According to GGA-PBEsol, Ti2CdC (P6_3/mmc) has an average surface energy of the equilibrium crystal shape of 1.89 J m-2, a Wulff shape flatness of 1.14, an elongation of the equilibrium crystal habit of 1, a degree of sphericity of the equilibrium crystal habit of 0.92 and an energy of formation of a 5 nm nanocrystal of -0.377 eV/atom.